Simulation summary

orthorhombic V₃CrAl₅ (Imm2) by PBEsol → cell volume V (18 atoms) 250.5 Å³
cubic VMo (Pm3̄m) by PBEsol → cell volume V (2 atoms) 28.00 Å³
orthorhombic BaAu₂SiS₂Se₂ (P2₁2₁2) by r²SCAN → cell volume V 420.0 Å³, number of formula units Z 2
tetragonal ordered Sc₀.₅In₀.₅N (P4/nmm) by PET-MAD-S 1.6 (machine-learned potential) → cell volume V (8 atoms) 95.54 Å³
triclinic Ca₄ZnHg₃As₄ (P1) by HSE06 → cell volume V 302.7 Å³, number of formula units Z 1
zinc-blende cobalt mononitride by r²SCAN → cell volume V (Z = 4) 75.14 Å³
monoclinic NaTiSe₄ (P2₁/c) by r²SCAN → cell volume V (48 atoms) 1193 Å³, volume per atom 24.86 Å³
tetragonal Zr₃B₂ (P4/mbm) by OFR2 → cell volume V 149.7 Å³, number of formula units Z 2
Cr2MnB2 (P4/mbm) by r²SCAN → cell volume V (Z = 2) 89.80 Å³, volume per atom 8.980 Å³
orthorhombic AlSbCl₈ (Cmcm) by r²SCAN+rVV10 → cell volume V 1095 Å³, number of atoms in the cell 40, volume per atom 27.37 Å³
orthorhombic KUS₃ (Pnma) by HSEsol → cell volume V 523.8 Å³, number of formula units Z 4
hexagonal WSeS (tungsten sulfide selenide) (P6̄m2) by PBE+D3(BJ) → cell volume V 223.3 Å³, number of formula units Z 4
cubic Si₄Ge₃C (P4̄3m) by PBEsol → cell volume V 147.3 Å³, number of atoms in the cell 8
Zn4CoO5 (P3m1) by r²SCAN+U → cell volume V (20 atoms) 236.8 Å³, volume per atom 11.84 Å³
tetragonal MnRu₄Si₃ (I4/mmm) by PBEsol → cell volume V 198.5 Å³, number of formula units Z 2
tetragonal TbCo₂Ge₂ (I4/mmm) by r²SCAN → cell volume V (10 atoms) 158.1 Å³